DFT results

We ran PET-OMat-S (machine-learned potential) on Ni1 Pd1 Zn10 (C2/m) and found that its shear modulus (Hill average) is 23.45 GPa, its Young's modulus (Hill average) is 65.04 GPa, its Poisson's ratio (Hill average) is 0.387, its longitudinal speed of sound in a polycrystal is 3.981 km/s, its transverse speed of sound in a polycrystal is 1.711 km/s and its elastic Debye temperature is 238.0 K.
We ran r²SCAN+U on manganese(IV) oxide (MnO$_2$) (Fd$\bar{3}$m) and found that its electron effective mass is 1.10 electron masses.